DFT results

W<sub>2</sub>Ga<sub>5</sub> in P4/mbm, tetragonal, (110)-oriented surface, 2 Ga (out of WGa<sub>2</sub>) termination above W (out of WGa<sub>2</sub>) and 2 Ga; r²SCAN; azimuthally averaged tensile surface stress: 2.8 N/m